Computed values

Compound & Space group & Theory & Result \\
\hline
HfRuI6 & P-31m & vdW-DF & unit cell volume 326.0 Å³; number of atoms in the cell 8; volume per atom 40.75 Å³ \\
thallium bismuth molybdenum oxide TlBiMoO5 & P-1 & r²SCAN & unit cell volume 303.0 Å³; number of atoms in the cell 16; volume per atom 18.94 Å³ \\
Ga4Pd2CaSrSi2 & C2 & r²SCAN & unit cell volume 375.8 Å³; number of formula units Z 2 \\
AgBe2InTe4 & I-42m & HSE06+D3 & unit cell volume (Z = 2) 421.8 Å³ \\
BaNi2AsP & I4mm & r²SCAN & unit cell volume 191.9 Å³; number of formula units Z 2 \\
intermetallic Co3Zn2 & P41212 & r²SCAN & unit cell volume (Z = 4) 239.8 Å³; volume per atom 11.99 Å³ \\
Mg4K3Se4Br3 & Amm2 & r²SCANh & unit cell volume (28 atoms) 838.6 Å³; volume per atom 29.95 Å³ \\
ZnAgSbO4 & I-4 & r²SCAN & unit cell volume (Z = 2) 226.6 Å³; volume per atom 16.18 Å³ \\
body-centered cubic molybdenum & - & PET-OMat-S (machine-learned potential) & unit cell volume (2 atoms) 31.58 Å³; volume per atom 15.79 Å³ \\
wurtzite zinc(II) selenide & P63mc & optB88-vdW & unit cell volume (Z = 2) 96.58 Å³ \\
intermetallic RhSn & P6/mmm & r²SCAN & unit cell volume 116.4 Å³; number of atoms in the cell 6 \\
intermetallic Sc3Zr & Imm2 & r²SCAN & unit cell volume 194.6 Å³; number of formula units Z 2; volume per atom 24.32 Å³ \\
spinel Mn ferrite & Fd-3m & r²SCAN+rVV10 & unit cell volume (Z = 8) 599.8 Å³; volume per atom 10.71 Å³ \\
intermetallic Ti2Ru3Al & P4/mmm & HSE12s+SOC & unit cell volume (6 atoms) 82.69 Å³; volume per atom 13.78 Å³ \\
TiN2O6 & P21 & r²SCAN+U+rVV10 & unit cell volume 215.3 Å³; number of atoms in the cell 18 \\
BaCaSi & Pnma & SCAN & unit cell volume (12 atoms) 393.4 Å³ \\
PbLa5SiO12 & C2 & PBEsol & unit cell volume (Z = 2) 574.4 Å³; volume per atom 15.12 Å³ \\
AuAg2Cd & Fm-3m & PBEsol & unit cell volume (16 atoms) 278.8 Å³; volume per atom 17.43 Å³ \\
SnY6Se2S3 & C2/m & r²SCAN & unit cell volume 565.4 Å³; number of formula units Z 2; volume per atom 23.56 Å³ \\
Ir4N & Pm-3m & TM & unit cell volume (Z = 1) 65.68 Å³ \\
In2TeSe & Fmmm & MACE-MPA-0 (machine-learned potential) & unit cell volume 1024 Å³; number of formula units Z 8 \\
Sn2SiGeS4Se4 & C2 & PET-OMAD-S (machine-learned potential) & unit cell volume 640.0 Å³; number of formula units Z 2 \\
scheelite-type NaO4I & - & PET-OMAD-S (machine-learned potential) & unit cell volume (24 atoms) 346.7 Å³ \\
ThPd & Pnma & r²SCAN & unit cell volume (8 atoms) 195.4 Å³; volume per atom 24.42 Å³ \\